{"formula": "Ti4Au2CN", "sg": "P-3m1", "xc": "r²SCAN", "cell volume (8 atoms) [Å³]": 108.6}
{"formula": "Zn4SiGe3O12", "sg": "P-1, no. 2", "xc": "GGA-PBEsol", "volume of the conventional unit cell [Å³]": 181.9, "number of atoms in the cell": 20, "volume per atom [Å³]": 9.093}
{"formula": "W3Te4S2", "sg": "P1", "xc": "r²SCAN+rVV10", "volume of the conventional unit cell (9 atoms) [Å³]": 213.1}
{"formula": "CoRbO2", "sg": "C2/c, no. 15", "xc": "r²SCAN+U", "unit cell volume [Å³]": 1307, "number of atoms in the cell": 80}
{"formula": "Mo2WTa", "sg": "P2/m, no. 10", "xc": "PET-MAD-S 1.6 (machine-learned potential)", "cell volume (4 atoms) [Å³]": 65.12}
{"formula": "4H-Cu", "sg": "P63/mmc", "xc": "GFN1-xTB (tight binding)", "unit cell volume [Å³]": 55.99, "number of atoms in the cell": 4, "volume per atom [Å³]": 14.00}
{"formula": "Ti2SiTe6", "sg": "C2/m, no. 12", "xc": "PET-OMat-S (machine-learned potential)", "unit cell volume [Å³]": 518.4, "number of atoms in the cell": 18, "volume per atom [Å³]": 28.80}
{"formula": "Mg5Te4Se", "sg": "P3m1, no. 156", "xc": "r²SCAN+rVV10", "volume of the unit cell [Å³]": 637.2, "number of formula units Z": 2}
{"formula": "Hf3Pt", "sg": "Pm-3n", "xc": "r²SCAN", "volume of the conventional unit cell [Å³]": 155.7, "number of atoms in the cell": 8}
{"formula": "RbK2TiBr6", "sg": "P1", "xc": "r²SCAN+U+rVV10", "unit cell volume (Z = 1) [Å³]": 357.8}
{"formula": "Al12MoCrTi2", "sg": "P4/mmm, no. 123", "xc": "GGA-PBEsol", "volume of the conventional unit cell (Z = 1) [Å³]": 239.5}
{"formula": "Al5NiRh2Ru2", "sg": "P4mm, no. 99", "xc": "PET-OMat-S (machine-learned potential)", "volume of the conventional unit cell (Z = 1) [Å³]": 132.5, "volume per atom [Å³]": 13.25}